Computed values

With AMSET without the carriers' screening of phonons (r2SCAN's bands fitted to HSE06's, with spin-orbit coupling), we obtain for Be3P2 (I-42d) (temperature: 300, bands: hse06, carriers: electrons, doping: 19) an AMSET-calculated electron mobility μ_e at 300 K of 586 cm2/V·s, an electron mobility μ_e at 300 K along the second-highest-mobility axis (AMSET) of 757 cm2/V·s, a polar optical phonon (POP) fraction of intrinsic electron scattering at 300 K of 81 %, a 1/τ_POP (electrons, pure crystal, 300 K) of 8.1 per ps, a μ_e (n = 10¹⁹ cm⁻³, 300 K, AMSET) of 180 cm2/V·s and a σ (AMSET, n_e = 10¹⁹ cm⁻³, T = 300 K) of 289 S/cm.